DFT results

Formula	Space group	Theory	Remark	Result
chromium hafnium molybdenum fluoride (Cr8Hf7MoF48)	I4/mmm	r2SCAN+U	the magnetic order is undecided	total spin moment 3.13 μB per formula unit
La2ThScNi4	Pm	DFT-r2SCAN	-	total magnetic moment per formula unit 0.00 μB
Sr2InMoO6	P21/c	r2SCAN+U	-	total magnetic moment 1.0 μB/formula unit
Li2ScIn	Fm-3m	r2SCAN+rVV10	-	net magnetic moment 0.00 μB per formula unit
Co8GeSi7	Cm	DFT-PBEsol	another spin order may be lower	total magnetization 1.04 μB per formula unit
MoF5	C2/m	rev-vdW-DF2	-	total magnetization 0.00 μB per formula unit
zirconium gallium antimonide (Zr2GaSb3)	P-4m2	DFT-PBEsol	-	magnetic moment 0.00 μB/formula unit
intermetallic TiCrRhGa	F-43m	DFT-r2SCAN	-	total magnetic moment per formula unit 3.81 μB
Nd3(OH)9·4H2O	P21/m	r2SCAN+rVV10	4f moments left out	total spin moment 0.00 μB per formula unit
Re2Co3B3C2	Imm2	DFT-PBE	-	magnetic moment 0.00 μB per formula unit
yttrium molybdenum oxide (Y3MoO6)	R-3	GAM	other calculations of this phase find no net moment	magnetic moment 3.0 μB per formula unit
Cr2GeTe3	P-6m2	r2SCAN+rVV10	-	total magnetization 8.0 μB per formula unit